Computed values

Compound, Space group, Functional, Result
ordered Ta₀.₂₅Nb₀.₇₅Bi, Pmm2, WC, unit-cell volume 183.1 Å³; number of atoms in the cell 8
ScRhCu2, P3, r²SCAN, cell volume V 1014 Å³; number of formula units Z 18